Task: estimate the HSE06 with spin–orbit coupling result for holes in MgCrO4 (C2/m) (remark: The holes are so heavy that they may hop rather than move in bands, which the calculation assumes).
Answer: Seebeck coefficient at 900 K (doping 1e+18 per cm³) 831 μV/K, Seebeck coefficient at 900 K (doping 1e+19 per cm³) 633 μV/K, Seebeck coefficient at 900 K (doping 1e+20 per cm³) 434 μV/K and Seebeck coefficient at 900 K (doping 1e+21 per cm³) 235 μV/K

Task: estimate the HSE06 with spin–orbit coupling result for hole-type charge carriers in PZT 75/25 (P1, No. 1).
Answer: Seebeck coefficient at 900 K (doping 1e+18 per cm³) 698 μV/K, Seebeck coefficient at 900 K (doping 1e+19 per cm³) 500 μV/K, Seebeck coefficient at 900 K (doping 1e+20 per cm³) 303 μV/K and Seebeck coefficient at 900 K (doping 1e+21 per cm³) 116 μV/K

Task: estimate the HSE06 with spin–orbit coupling result for electrons in PbZr3O7 (P21/m).
Answer: Seebeck coefficient at 900 K (doping 1e+18 per cm³) -655 μV/K, Seebeck coefficient at 900 K (doping 1e+19 per cm³) -457 μV/K, Seebeck coefficient at 900 K (doping 1e+20 per cm³) -261 μV/K and Seebeck coefficient at 900 K (doping 1e+21 per cm³) -78 μV/K

Q: What does r2SCAN with spin–orbit coupling give for hole-type charge carriers in ZnCdMg14O16 (Pmmm, No. 47)?
A: The Seebeck coefficient at 900 K (doping 1e+18 per cm³) is 622 μV/K, the Seebeck coefficient at 900 K (doping 1e+19 per cm³) is 424 μV/K, the Seebeck coefficient at 900 K (doping 1e+20 per cm³) is 226 μV/K and the Seebeck coefficient at 900 K (doping 1e+21 per cm³) is 45 μV/K.

Q: What does r2SCAN with spin–orbit coupling give for hole-type charge carriers in BT4 (Pmmn, No. 59) (remark: The holes are so heavy that they may hop rather than move in bands, which the calculation assumes)?
A: The Seebeck coefficient at 900 K (doping 1e+18 per cm³) is 870 μV/K, the Seebeck coefficient at 900 K (doping 1e+19 per cm³) is 671 μV/K, the Seebeck coefficient at 900 K (doping 1e+20 per cm³) is 473 μV/K and the Seebeck coefficient at 900 K (doping 1e+21 per cm³) is 274 μV/K.

Task: estimate the HSE06 with spin–orbit coupling result for electrons in BiSbTe (Pnma).
Answer: Seebeck coefficient at 900 K (doping 1e+18 per cm³) -37 μV/K, Seebeck coefficient at 900 K (doping 1e+19 per cm³) -41 μV/K, Seebeck coefficient at 900 K (doping 1e+20 per cm³) -79 μV/K and Seebeck coefficient at 900 K (doping 1e+21 per cm³) -87 μV/K

Task: estimate the r2SCAN with spin–orbit coupling result for electrons in IrN2 (P21/c) (remark: The undoped crystal's own electrons and holes change the coefficient by 10 μV/K or more up to 10¹⁹ per cm³ at 600 K and up to 10²⁰ at 900 K, and the second set's often at heavier doping and lower temperature too. Those values, of which some even have their sign reversed, hang on the gap, and on giving electrons and holes the same relaxation time. r2SCAN usually makes a gap too narrow. HSE06 gives these bands a gap of 1.10 eV).
Answer: Seebeck coefficient at 900 K (doping 1e+18 per cm³) 191 μV/K, Seebeck coefficient at 900 K (doping 1e+19 per cm³) 136 μV/K, Seebeck coefficient at 900 K (doping 1e+20 per cm³) -269 μV/K and Seebeck coefficient at 900 K (doping 1e+21 per cm³) -225 μV/K

Q: What does HSE06 with spin–orbit coupling give for holes in BaSi7P10 (P1)?
A: The Seebeck coefficient at 900 K (doping 1e+18 per cm³) is 695 μV/K, the Seebeck coefficient at 900 K (doping 1e+19 per cm³) is 504 μV/K, the Seebeck coefficient at 900 K (doping 1e+20 per cm³) is 307 μV/K and the Seebeck coefficient at 900 K (doping 1e+21 per cm³) is 111 μV/K.

Task: estimate the r2SCAN with spin–orbit coupling result for holes in Rb2UO2Cl4·2H2O (P-1) (remark: The holes are so heavy that they may hop rather than move in bands, which the calculation assumes).
Answer: Seebeck coefficient at 900 K (doping 1e+18 per cm³) 760 μV/K, Seebeck coefficient at 900 K (doping 1e+19 per cm³) 561 μV/K, Seebeck coefficient at 900 K (doping 1e+20 per cm³) 362 μV/K and Seebeck coefficient at 900 K (doping 1e+21 per cm³) 160 μV/K

Task: estimate the r2SCAN with spin–orbit coupling result for electrons in NaEr(PO4)F (C2/m).
Answer: Seebeck coefficient at 900 K (doping 1e+18 per cm³) -548 μV/K, Seebeck coefficient at 900 K (doping 1e+19 per cm³) -351 μV/K and Seebeck coefficient at 900 K (doping 1e+20 per cm³) -168 μV/K

Q: What does HSE06 with spin–orbit coupling give for electrons in the conduction band of PtRb2H4 (P4_2/mnm, No. 136)?
A: The Seebeck coefficient at 900 K (doping 1e+18 per cm³) is -772 μV/K, the Seebeck coefficient at 900 K (doping 1e+19 per cm³) is -574 μV/K, the Seebeck coefficient at 900 K (doping 1e+20 per cm³) is -375 μV/K and the Seebeck coefficient at 900 K (doping 1e+21 per cm³) is -178 μV/K.

Task: estimate the HSE06 with spin–orbit coupling result for electrons in the conduction band of C11H8Cl2N2OZn (C2/c, No. 15) (remark: The electrons are so heavy that they may hop rather than move in bands, which the calculation assumes).
Answer: Seebeck coefficient at 900 K (doping 1e+18 per cm³) -743 μV/K, Seebeck coefficient at 900 K (doping 1e+19 per cm³) -545 μV/K, Seebeck coefficient at 900 K (doping 1e+20 per cm³) -346 μV/K and Seebeck coefficient at 900 K (doping 1e+21 per cm³) -142 μV/K

Task: estimate the HSE06 with spin–orbit coupling result for electrons in the conduction band of ordered Hf0.5Zr0.5O2 (P-4m2, No. 115).
Answer: Seebeck coefficient at 900 K (doping 1e+18 per cm³) -722 μV/K, Seebeck coefficient at 900 K (doping 1e+19 per cm³) -525 μV/K, Seebeck coefficient at 900 K (doping 1e+20 per cm³) -334 μV/K and Seebeck coefficient at 900 K (doping 1e+21 per cm³) -180 μV/K

Q: What does HSE06 with spin–orbit coupling give for hole-type charge carriers in (NH4)2SrFe(CN)6·2H2O (C2/c, No. 15) (remark: The holes are so heavy that they may hop rather than move in bands, which the calculation assumes)?
A: The Seebeck coefficient at 900 K (doping 1e+18 per cm³) is 824 μV/K, the Seebeck coefficient at 900 K (doping 1e+19 per cm³) is 626 μV/K, the Seebeck coefficient at 900 K (doping 1e+20 per cm³) is 427 μV/K and the Seebeck coefficient at 900 K (doping 1e+21 per cm³) is 228 μV/K.

Task: estimate the r2SCAN with spin–orbit coupling result for hole-type charge carriers in half-Heusler SnPdTi (remark: The undoped crystal's own electrons and holes change the coefficient by 10 μV/K or more up to 10¹⁹ per cm³ at 600 K and up to 10²⁰ at 900 K, and the second set's often at heavier doping and lower temperature too. Those values, of which some even have their sign reversed, hang on the gap, and on giving electrons and holes the same relaxation time. HSE06 gives these bands a gap of 0.71 eV).
Answer: Seebeck coefficient at 900 K (doping 1e+18 per cm³) -9 μV/K, Seebeck coefficient at 900 K (doping 1e+19 per cm³) 82 μV/K, Seebeck coefficient at 900 K (doping 1e+20 per cm³) 348 μV/K and Seebeck coefficient at 900 K (doping 1e+21 per cm³) 206 μV/K

Task: estimate the r2SCAN with spin–orbit coupling result for hole-type charge carriers in PdS2O8 (C2/m, No. 12) (remark: The undoped crystal's own electrons and holes change the coefficient by 10 μV/K or more up to 10¹⁸ per cm³ at 900 K, and the second set's often at heavier doping and lower temperature too. Those values hang on the gap, and on giving electrons and holes the same relaxation time. r2SCAN usually makes a gap too narrow. HSE06 gives these bands a gap of 2.83 eV; The holes are so heavy that they may hop rather than move in bands, which the calculation assumes).
Answer: Seebeck coefficient at 900 K (doping 1e+18 per cm³) 839 μV/K, Seebeck coefficient at 900 K (doping 1e+19 per cm³) 654 μV/K, Seebeck coefficient at 900 K (doping 1e+20 per cm³) 456 μV/K and Seebeck coefficient at 900 K (doping 1e+21 per cm³) 256 μV/K

Q: What does r2SCAN with spin–orbit coupling give for holes in SiO2 (Cmc21) (remark: The holes are so heavy that they may hop rather than move in bands, which the calculation assumes)?
A: The Seebeck coefficient at 900 K (doping 1e+18 per cm³) is 811 μV/K, the Seebeck coefficient at 900 K (doping 1e+19 per cm³) is 612 μV/K, the Seebeck coefficient at 900 K (doping 1e+20 per cm³) is 414 μV/K and the Seebeck coefficient at 900 K (doping 1e+21 per cm³) is 217 μV/K.

Task: estimate the HSE06 with spin–orbit coupling result for hole-type charge carriers in titanite-type AlCaSiO4F.
Answer: Seebeck coefficient at 900 K (doping 1e+18 per cm³) 834 μV/K, Seebeck coefficient at 900 K (doping 1e+19 per cm³) 636 μV/K, Seebeck coefficient at 900 K (doping 1e+20 per cm³) 438 μV/K and Seebeck coefficient at 900 K (doping 1e+21 per cm³) 246 μV/K

Task: estimate the r2SCAN with spin–orbit coupling result for electrons in the conduction band of MoY2SiO8 (I-4, No. 82).
Answer: Seebeck coefficient at 900 K (doping 1e+18 per cm³) -785 μV/K, Seebeck coefficient at 900 K (doping 1e+19 per cm³) -587 μV/K, Seebeck coefficient at 900 K (doping 1e+20 per cm³) -388 μV/K and Seebeck coefficient at 900 K (doping 1e+21 per cm³) -191 μV/K

Q: What does HSE06 with spin–orbit coupling give for holes in Mg5ZnO6 (C2/m)?
A: The Seebeck coefficient at 900 K (doping 1e+18 per cm³) is 792 μV/K, the Seebeck coefficient at 900 K (doping 1e+19 per cm³) is 594 μV/K, the Seebeck coefficient at 900 K (doping 1e+20 per cm³) is 398 μV/K and the Seebeck coefficient at 900 K (doping 1e+21 per cm³) is 222 μV/K.

Q: What does r2SCAN with spin–orbit coupling give for holes in ScNbPt2Sn2 (Pmn21) (remark: The undoped crystal's own electrons and holes change the coefficient by 10 μV/K or more up to 10¹⁸ per cm³ at 600 K and up to 10¹⁹ at 900 K, and the second set's often at heavier doping and lower temperature too. Those values, of which some even have their sign reversed, hang on the gap, and on giving electrons and holes the same relaxation time. HSE06 gives these bands a gap of 0.88 eV)?
A: The Seebeck coefficient at 900 K (doping 1e+18 per cm³) is -11 μV/K, the Seebeck coefficient at 900 K (doping 1e+19 per cm³) is 213 μV/K, the Seebeck coefficient at 900 K (doping 1e+20 per cm³) is 266 μV/K and the Seebeck coefficient at 900 K (doping 1e+21 per cm³) is 107 μV/K.

Q: What does DFT-HSE06 give for electrons in the conduction band of rocksalt praseodymium(III) nitride (Fm-3m, No. 225)?
A: The Seebeck coefficient at 900 K (doping 1e+18 per cm³) is -136 μV/K, the Seebeck coefficient at 900 K (doping 1e+19 per cm³) is -290 μV/K and the Seebeck coefficient at 900 K (doping 1e+20 per cm³) is -174 μV/K.

Task: estimate the r2SCAN with spin–orbit coupling result for hole-type charge carriers in rhombohedral ZnPrPO.
Answer: Seebeck coefficient at 900 K (doping 1e+18 per cm³) 640 μV/K, Seebeck coefficient at 900 K (doping 1e+19 per cm³) 443 μV/K, Seebeck coefficient at 900 K (doping 1e+20 per cm³) 247 μV/K and Seebeck coefficient at 900 K (doping 1e+21 per cm³) 65 μV/K

Task: estimate the HSE06 with spin–orbit coupling result for holes in HgGeSe (C2/m).
Answer: Seebeck coefficient at 900 K (doping 1e+18 per cm³) -37 μV/K, Seebeck coefficient at 900 K (doping 1e+19 per cm³) -37 μV/K, Seebeck coefficient at 900 K (doping 1e+20 per cm³) -32 μV/K and Seebeck coefficient at 900 K (doping 1e+21 per cm³) 20 μV/K

Task: estimate the HSE06 with spin–orbit coupling result for holes in chalcopyrite ZnSiP2 (I-42d).
Answer: Seebeck coefficient at 900 K (doping 1e+18 per cm³) 698 μV/K, Seebeck coefficient at 900 K (doping 1e+19 per cm³) 500 μV/K, Seebeck coefficient at 900 K (doping 1e+20 per cm³) 308 μV/K and Seebeck coefficient at 900 K (doping 1e+21 per cm³) 140 μV/K

Q: What does HSE06 with spin–orbit coupling give for hole-type charge carriers in BeMgSi2As4 (I-4, No. 82)?
A: The Seebeck coefficient at 900 K (doping 1e+18 per cm³) is 681 μV/K, the Seebeck coefficient at 900 K (doping 1e+19 per cm³) is 483 μV/K, the Seebeck coefficient at 900 K (doping 1e+20 per cm³) is 292 μV/K and the Seebeck coefficient at 900 K (doping 1e+21 per cm³) is 138 μV/K.

Q: What does HSE06 with spin–orbit coupling give for electrons in the conduction band of stannite-type HgCu2GeS4?
A: The Seebeck coefficient at 900 K (doping 1e+18 per cm³) is -408 μV/K, the Seebeck coefficient at 900 K (doping 1e+19 per cm³) is -222 μV/K and the Seebeck coefficient at 900 K (doping 1e+20 per cm³) is -98 μV/K.

Q: What does r2SCAN with spin–orbit coupling give for hole-type charge carriers in HfScCuS4 (Imma, No. 74) (remark: The undoped crystal's own electrons and holes change the coefficient by 10 μV/K or more up to 10¹⁸ per cm³ at 300 K, up to 10¹⁹ at 600 K and up to 10²⁰ at 900 K, and the second set's often at heavier doping and lower temperature too. Those values, of which some even have their sign reversed, hang on the gap, and on giving electrons and holes the same relaxation time. r2SCAN usually makes a gap too narrow. HSE06 gives these bands a gap of 0.89 eV)?
A: The Seebeck coefficient at 900 K (doping 1e+18 per cm³) is -24 μV/K, the Seebeck coefficient at 900 K (doping 1e+19 per cm³) is 35 μV/K, the Seebeck coefficient at 900 K (doping 1e+20 per cm³) is 253 μV/K and the Seebeck coefficient at 900 K (doping 1e+21 per cm³) is 128 μV/K.

Task: estimate the r2SCAN with spin–orbit coupling result for electrons in Sn2TeSe6 (C2/m) (remark: The undoped crystal's own electrons and holes change the coefficient by 10 μV/K or more up to 10¹⁹ per cm³ at 600 K and up to 10²⁰ at 900 K, and the second set's often at heavier doping and lower temperature too. Those values hang on the gap, and on giving electrons and holes the same relaxation time. r2SCAN usually makes a gap too narrow. HSE06 gives these bands a gap of 0.58 eV).
Answer: Seebeck coefficient at 900 K (doping 1e+18 per cm³) -69 μV/K, Seebeck coefficient at 900 K (doping 1e+19 per cm³) -136 μV/K, Seebeck coefficient at 900 K (doping 1e+20 per cm³) -228 μV/K and Seebeck coefficient at 900 K (doping 1e+21 per cm³) -86 μV/K

Task: estimate the HSE06 with spin–orbit coupling result for electrons in the conduction band of α-lithium boronitride.
Answer: Seebeck coefficient at 900 K (doping 1e+18 per cm³) -690 μV/K, Seebeck coefficient at 900 K (doping 1e+19 per cm³) -492 μV/K, Seebeck coefficient at 900 K (doping 1e+20 per cm³) -296 μV/K and Seebeck coefficient at 900 K (doping 1e+21 per cm³) -124 μV/K

Task: estimate the HSE06 with spin–orbit coupling result for electrons in Cs3TiF7 (P4/mbm) (remark: The electrons are so heavy that they may hop rather than move in bands, which the calculation assumes).
Answer: Seebeck coefficient at 900 K (doping 1e+18 per cm³) -867 μV/K, Seebeck coefficient at 900 K (doping 1e+19 per cm³) -668 μV/K, Seebeck coefficient at 900 K (doping 1e+20 per cm³) -470 μV/K and Seebeck coefficient at 900 K (doping 1e+21 per cm³) -269 μV/K

Task: estimate the r2SCAN with spin–orbit coupling result for electrons in the conduction band of ZrAlCuS4 (Imma, No. 74) (remark: The undoped crystal's own electrons and holes change the coefficient by 10 μV/K or more up to 10¹⁸ per cm³ at 300 K, up to 10¹⁹ at 600 K and up to 10¹⁹ at 900 K, and the second set's often at heavier doping and lower temperature too. Those values hang on the gap, and on giving electrons and holes the same relaxation time. r2SCAN usually makes a gap too narrow. HSE06 gives these bands a gap of 0.86 eV).
Answer: Seebeck coefficient at 900 K (doping 1e+18 per cm³) -52 μV/K, Seebeck coefficient at 900 K (doping 1e+19 per cm³) -93 μV/K and Seebeck coefficient at 900 K (doping 1e+20 per cm³) -146 μV/K